Simulation summary

We ran DFT-r2SCAN on La₃YRu₈P₈ (P4/mmm, #123) and found that its Bader volume averaged over La sites is 21.6 Å³, its Bader volume averaged over Y sites is 14.2 Å³, its Bader volume averaged over Ru sites is 16.3 Å³ and its Bader volume averaged over P sites is 17.0 Å³.

We ran DFT-r2SCAN on SrFeSn₃ (I4mm, #107) and found that its Bader volume averaged over Sr sites is 20.6 Å³, its Bader volume averaged over Fe sites is 17.4 Å³ and its Bader volume averaged over Sn sites is 30.5 Å³.